## Cl<sub>4</sub>Cs<sub>2</sub>I<sub>2</sub>Ir (space group I4/mmm)
r²SCAN results
volume of the unit cell: 601.3 Å³
number of atoms in the cell: 18
volume per atom: 33.41 Å³

## CrNi<sub>6</sub>Pb (space group P4/mmm)
MS0 results
remark: doubtful
volume of the unit cell: 96.64 Å³
number of formula units Z: 1
volume per atom: 12.08 Å³

## 15R-SiC (space group R3m)
GGA-PBE results
volume of the unit cell (hexagonal axes): 328.4 Å³
number of formula units Z: 15

## TiSiO4 (space group C2)
rigid-ion Morse (force field) results
volume of the unit cell: 452.1 Å³
number of formula units Z: 4
volume per atom: 18.84 Å³

## Ni3Ir (space group Immm)
GGA-PBEsol results
volume of the unit cell (8 atoms): 91.53 Å³

## AuLa<sub>8</sub>Zn<sub>2</sub> (space group C2/m)
GGA-PBEsol results
volume of the unit cell (Z = 2): 645.0 Å³
volume per atom: 29.32 Å³

## Al<sub>3</sub>Au<sub>2</sub>Hf<sub>3</sub>Ir (space group P-62m)
PET-OMat-S (machine-learned potential) results
volume of the unit cell: 162.1 Å³
number of atoms in the cell: 9

## SnAu2SbBi2 (space group Cm)
PET-OMAD-S (machine-learned potential) results
remark: doubtful
volume of the unit cell: 323.6 Å³
number of formula units Z: 2

## KBiTi2O6 (space group P4/mmm)
MACE-MPA-0 (machine-learned potential) results
volume of the unit cell (Z = 1): 121.3 Å³

## Cs<sub>2</sub>O<sub>5</sub>SSe (space group P1)
MACE-MPA-0 (machine-learned potential) results
volume of the unit cell: 240.4 Å³
number of formula units Z: 1
volume per atom: 26.71 Å³

## SiY (space group P2<sub>1</sub>/m)
r2SCAN+SOC results
volume of the unit cell (Z = 2): 86.92 Å³

## SiTi<sub>5</sub> (space group R32)
r2SCAN+D3(BJ)-ATM results
volume of the unit cell (hexagonal axes, 18 atoms): 287.1 Å³

## AlAs<sub>4</sub>Ga<sub>3</sub> (space group Amm2)
GFN1-xTB (tight binding) results
volume of the unit cell: 374.4 Å³
number of formula units Z: 2

## Ge<sub>2</sub>MnMo (space group P2<sub>1</sub>)
GGA-PBE results
volume of the unit cell (8 atoms): 118.6 Å³
volume per atom: 14.83 Å³

## Ga<sub>5</sub>LaNi<sub>2</sub> (space group Immm)
GGA-PBEsol results
volume of the unit cell (16 atoms): 263.9 Å³

## As<sub>2</sub>K<sub>2</sub>Si (space group Ibam)
r2SCAN+rVV10 results
volume of the unit cell: 579.4 Å³
number of formula units Z: 4
volume per atom: 28.97 Å³